First-principles data

Sr2CuO2Cl2 [I4/mmm, No. 139], at T = 300 K / r2SCAN / frequency ω at which the normalized cumulative κ_L of 100 nm grains reaches 50% 94 cm-1 / frequency ω at which the normalized cumulative κ_L of 100 nm grains reaches 90% 266 cm-1